Compound & Symmetry & Case & Functional & Strain energy [meV per atom] & Stress along the uniaxial loading direction (positive for tension) [GPa] \\
\hline
BaZnO2 & P3121 & -2% uniaxial strain along [1-100] & r2SCAN & 1.893 & -1.813 \\